Computed values

r2SCAN predicts that half-Heusler LuNiBi (F-43m) has a phonon band center of 125 cm^-1, a Θ_D from the first moment of the phonon DOS of 240 K, a maximum phonon gap of 17 cm^-1, a vibrational energy at 0 K of 23.3 meV/atom and a mass-specific isochoric heat capacity at 298 K of 0.163 kJ/(kg K).

r2SCAN+U predicts that Cr2ZnO6 (C2/m, No. 12) has a mean vibrational wavenumber of the Zn sublattice of 134 cm^-1, a mean vibrational wavenumber of the Cr sublattice of 402 cm^-1 and a mean vibrational wavenumber of the O sublattice of 445 cm^-1.

r2SCAN+rVV10 predicts that Ag(C4H4N2)(NO2) (C2/c) has a mean vibrational wavenumber of the Ag sublattice of 87 cm^-1, a mean vibrational wavenumber of the C sublattice of 855 cm^-1, a mean vibrational wavenumber of the O sublattice of 393 cm^-1, a mean vibrational wavenumber of the N sublattice of 686 cm^-1 and a mean vibrational wavenumber of the H sublattice of 1686 cm^-1.

r2SCAN+rVV10 gives Ga2TeS2 (Cc) a mean vibrational wavenumber of the Ga sublattice of 173 cm^-1, a mean vibrational wavenumber of the Te sublattice of 117 cm^-1 and a mean vibrational wavenumber of the S sublattice of 244 cm^-1.

r2SCAN predicts that KTlC4N4 (I4_1/a, No. 88) has a mean vibrational wavenumber of the K sublattice of 84 cm^-1, a mean vibrational wavenumber of the Tl sublattice of 78 cm^-1, a mean vibrational wavenumber of the C sublattice of 625 cm^-1 and a mean vibrational wavenumber of the N sublattice of 478 cm^-1.

r2SCAN+U predicts that Sn2Cr7Ga2Zn2Ba2O22 (P-3m1, No. 164) has a phonon band center of 377 cm^-1, a Θ_D from the first moment of the phonon DOS of 723 K, a maximum phonon gap of 16 cm^-1, a vibrational energy at 0 K of 70.1 meV/atom and a mass-specific isochoric heat capacity at 298 K of 0.460 kJ/(kg K).

r2SCAN predicts that InLiSi2O6 (C2/c, No. 15) has a mean vibrational wavenumber of the Li sublattice of 361 cm^-1, a mean vibrational wavenumber of the In sublattice of 178 cm^-1, a mean vibrational wavenumber of the Si sublattice of 590 cm^-1 and a mean vibrational wavenumber of the O sublattice of 509 cm^-1.

r2SCAN+U gives VZnSiO5 (P-1, No. 2) a mean vibrational wavenumber of the Zn sublattice of 168 cm^-1, a mean vibrational wavenumber of the V sublattice of 316 cm^-1, a mean vibrational wavenumber of the Si sublattice of 576 cm^-1 and a mean vibrational wavenumber of the O sublattice of 491 cm^-1.

r2SCAN+U predicts that Mo2LaSrO8 (I-4, No. 82) has a mean vibrational wavenumber of the Sr sublattice of 140 cm^-1, a mean vibrational wavenumber of the La sublattice of 131 cm^-1, a mean vibrational wavenumber of the Mo sublattice of 263 cm^-1 and a mean vibrational wavenumber of the O sublattice of 415 cm^-1.

r2SCAN+rVV10 gives PaCl4 (I4_1/amd, No. 141) a mean vibrational wavenumber of the Pa sublattice of 100 cm^-1 and a mean vibrational wavenumber of the Cl sublattice of 171 cm^-1.

r2SCAN gives AgAsSeO6 (P312) a mean vibrational wavenumber of the Ag sublattice of 79 cm^-1, a mean vibrational wavenumber of the As sublattice of 307 cm^-1, a mean vibrational wavenumber of the Se sublattice of 322 cm^-1 and a mean vibrational wavenumber of the O sublattice of 493 cm^-1.

r2SCAN+rVV10 predicts that Ba2GdInSe5 (Cmc21) has a mean vibrational wavenumber of the Ba sublattice of 86 cm^-1, a mean vibrational wavenumber of the Gd sublattice of 103 cm^-1, a mean vibrational wavenumber of the In sublattice of 121 cm^-1 and a mean vibrational wavenumber of the Se sublattice of 130 cm^-1.

r2SCAN+rVV10 predicts that gamma-SeO2 (Pmc2_1, No. 26) has a mean vibrational wavenumber of the Se sublattice of 233 cm^-1 and a mean vibrational wavenumber of the O sublattice of 428 cm^-1.

r2SCAN gives TiSb2 (I4/mcm) a mean vibrational wavenumber of the Ti sublattice of 223 cm^-1 and a mean vibrational wavenumber of the Sb sublattice of 118 cm^-1.

r2SCAN gives Fe2Al9 (P21/c) a mean vibrational wavenumber of the Fe sublattice of 246 cm^-1 and a mean vibrational wavenumber of the Al sublattice of 247 cm^-1.

r2SCAN+rVV10 predicts that C2H3O7PU (P2_1/c, No. 14) has a mean vibrational wavenumber of the U sublattice of 143 cm^-1, a mean vibrational wavenumber of the H sublattice of 1642 cm^-1, a mean vibrational wavenumber of the C sublattice of 894 cm^-1, a mean vibrational wavenumber of the P sublattice of 612 cm^-1 and a mean vibrational wavenumber of the O sublattice of 479 cm^-1.

r2SCAN gives VCu3TeS3 (R3m, No. 160) a mean vibrational wavenumber of the Cu sublattice of 142 cm^-1, a mean vibrational wavenumber of the V sublattice of 307 cm^-1, a mean vibrational wavenumber of the Te sublattice of 122 cm^-1 and a mean vibrational wavenumber of the S sublattice of 282 cm^-1.

r2SCAN+rVV10 gives In2VTe4 (P-3m1) a mean vibrational wavenumber of the In sublattice of 116 cm^-1, a mean vibrational wavenumber of the V sublattice of 184 cm^-1 and a mean vibrational wavenumber of the Te sublattice of 105 cm^-1.

In the lab, VN (NaCl type, Fm-3m) shows a Debye temperature of 527 K (298 K, diffraction, X-ray Debye-Waller factors). r2SCAN predicts that VN (I4_1md, No. 109) has a phonon band center of 476 cm^-1, a Θ_D from the first moment of the phonon DOS of 912 K, a maximum phonon gap of 35 cm^-1, a vibrational energy at 0 K of 88.4 meV/atom and a mass-specific isochoric heat capacity at 298 K of 0.502 kJ/(kg K).

r2SCAN predicts that CeB2C (R-3m) has a mean vibrational wavenumber of the Ce sublattice of 138 cm^-1, a mean vibrational wavenumber of the B sublattice of 599 cm^-1 and a mean vibrational wavenumber of the C sublattice of 620 cm^-1.

r2SCAN gives HfFeGe (P-62m) a mean vibrational wavenumber of the Hf sublattice of 124 cm^-1, a mean vibrational wavenumber of the Fe sublattice of 194 cm^-1 and a mean vibrational wavenumber of the Ge sublattice of 209 cm^-1.

r2SCAN gives Co5MnSe8 (F-43m) a mean vibrational wavenumber of the Co sublattice of 226 cm^-1, a mean vibrational wavenumber of the Mn sublattice of 190 cm^-1 and a mean vibrational wavenumber of the Se sublattice of 175 cm^-1.

r2SCAN+U predicts that Ag3CrF6 (R-3c) has a mean vibrational wavenumber of the Ag sublattice of 80 cm^-1, a mean vibrational wavenumber of the Cr sublattice of 331 cm^-1 and a mean vibrational wavenumber of the F sublattice of 262 cm^-1.

r2SCAN predicts that RhPtBaO6 (P312, No. 149) has a phonon band center of 346 cm^-1, a Θ_D from the first moment of the phonon DOS of 664 K, a maximum phonon gap of 56 cm^-1, a vibrational energy at 0 K of 64.4 meV/atom and a mass-specific isochoric heat capacity at 298 K of 0.325 kJ/(kg K).